Calculated properties

* NaBiTi2O6 (sodium bismuth titanate) (P1): DFT-r2SCAN heat of formation -2.64 eV atom⁻¹
* Ca2CoFeO6 (I4/m): r2SCAN+U heat of formation -2.05 eV atom⁻¹
* Sr3Cu2(CN2)N2 (P-4m2): DFT-r2SCAN heat of formation -0.67 eV atom⁻¹
* CaMnI4 (C2/m): r2SCAN+rVV10 heat of formation -1.31 eV atom⁻¹
* Zr(SO4)2 (zirconium sulfate) (P-3m1): DFT-PBEsol heat of formation -1.98 eV atom⁻¹; vs experiment: Zr(SO4)2 (Pnma): formation enthalpy -2217.1 kJ/mol (298 K)
* GeAs2S (Pmn21): r2SCAN+rVV10 heat of formation -0.14 eV atom⁻¹
* Li2MoSiO5 (P4/nmm), no spin: DFT-r2SCAN heat of formation -2.35 eV atom⁻¹
* LaAgSn2 (P4/mmm): DFT-r2SCAN heat of formation -0.47 eV atom⁻¹
* FeRh3 (P6_3/mmc): DFT-r2SCAN heat of formation -0.10 eV atom⁻¹
* Cs4Pt2O (C2/m): r2SCAN+rVV10 heat of formation -0.42 eV atom⁻¹
* Ca2ScP2I (P-3m1): DFT-r2SCAN heat of formation -1.59 eV atom⁻¹
* Mn2BeAl (P4/mmm): DFT-r2SCAN heat of formation -0.18 eV atom⁻¹